Calculated properties

crystal  symmetry  system  functional  remark  result
Ba2MgSi2O7  P-421m  Si on Mg's site  r²SCAN with HSE06 band edges  further charges may be stable  zero phonon line (hole capture at charge 0) 4.48 eV; relaxation energy (hole capture at charge 0) 1.76 eV; mean phonon energy (hole capture at charge 0) 66 meV; lower bound on the Huang Rhys factor (hole capture at charge 0) 26.6; classical barrier to nonradiative capture (hole capture at charge 0) 1.06 eV; emission peak if radiative (hole capture at charge 0) 2.73 eV
bixbyite indium sesquioxide  Ia-3, No. 206  N_O-Ge_In pair  HSE06  the host may rearrange around Ge_In–N_O(+5); Ge_In–N_O(+5) may not be converged  metastable transition level above valence band (+5/+4) 0.70 eV; metastable transition level below conduction band (+5/+4) 1.90 eV
Al2CS  I-42d, No. 122  point defect F_S, in the growth regime where the defect forms most readily  r²SCAN with HSE06 band edges  -  formation energy with Fermi level at valence band top (charge +1) -0.30 eV; formation energy with Fermi level at valence band top (charge 0) 2.18 eV; formation energy with Fermi level at valence band top (charge -1) 5.16 eV
Mg2BaSi2O7  C2/c, No. 15  -  r2SCAN  -  electron Frohlich coupling 3.02; electron polaron binding 155 meV; electron polaron mass 0.82 m_e; mean longitudinal polar phonon 49 meV
Au5K7O2  Immm, No. 71  -  r2SCAN  -  energy above hull 21 meV/atom; cohesive energy 2.74 eV/atom; density 5.56 g/cm³; formation energy with spin-orbit coupling -0.657 eV/atom
AlYMg  P-62m, No. 189  (10-10) surface plane, 12.6 Å thick film  r2SCAN  -  density of states within about 0.2 eV of the Fermi level 0.687 states/eV per atom
Pt4Rh3Ru2  C2/m, No. 12  -  r2SCAN  -  calculated band gap 0.00 eV
CuRhS2  R-3m  electrons  HSE06 with spin–orbit coupling  -  highest power factor over relaxation time (with a coefficient of at least 100 microvolt per K, 600 K) 50 ×10¹⁰ W/(m K² s)
tetragonal LaOF  P4/nmm  N on O's site  r²SCAN with HSE06 band edges  -  unpaired electrons (charge +2) 1; unpaired electrons (charge +1) 0.00; unpaired electrons (charge 0) 1; unpaired electrons (charge -1) 0.00
K2[B(OH)3](C2O4)  Pnma, No. 62  -  r²SCAN+rVV10  -  electrons per atom (filled shells, C 2p) 1.9; band centre from the valence band top (filled shells, C 2p) -6.00 eV; electrons per atom (filled shells, O 2p) 4.9; band centre from the valence band top (filled shells, O 2p) -3.31 eV
ScNi2Cd  Fm-3m  -  LDA  -  elastic constant C44 83.88 GPa; Poisson's ratio (Hill average) 0.381
B2Si2O7/4H-SiC gate stack  -  -  r²SCAN with hybrid band edges  a learned potential made the glass; this method failed a lab check: barrier for electrons  electron barrier 3.812 eV